Formula  Space group  Theory  Remark  Unit cell volume (Z = 2) [Å³]  Volume per atom [Å³]
orthorhombic Sc4Mo2AsTe  Cmmm  PET-OMat-S (machine-learned potential)  doubtful: it relaxed to a cell whose proportions differ from the given one's by over 8%  339.9  21.25